According to PET-MAD-S 1.6 (machine-learned potential), Cu3Al (P63/mmc) has a unit cell volume of 96.38 Å³, a number of formula units Z of 2 and a volume per atom of 12.05 Å³. At the PET-MAD-S 1.6 (machine-learned potential) level, Li2CuBiS4 (Pc) shows a unit cell volume of 351.0 Å³ and a number of atoms in the cell of 16. At the rVV10 level, C8H14O6S2 (P-1) shows a unit cell volume of 271.1 Å³ and a number of formula units Z of 1. At the DFT-r2SCAN level, V6Au (R-3) shows a unit cell volume (hexagonal axes, Z = 3) of 289.6 Å³ and a volume per atom of 13.79 Å³. At the OFR2 level, Hf3CP2 (Immm) shows a unit cell volume of 190.3 Å³ and a number of formula units Z of 2. At the r2SCAN+SOC level, ZrTi2ZnIn2 (I4/mmm) shows a unit cell volume of 449.2 Å³ and a number of atoms in the cell of 24. According to DFT-PBE, AgNiCu2 (P4mm) has a unit cell volume (Z = 1) of 52.59 Å³. According to SevenNet-0 (machine-learned potential), Zr2Mo (Fmmm) has a unit cell volume of 244.9 Å³, a number of atoms in the cell of 12 and a volume per atom of 20.40 Å³.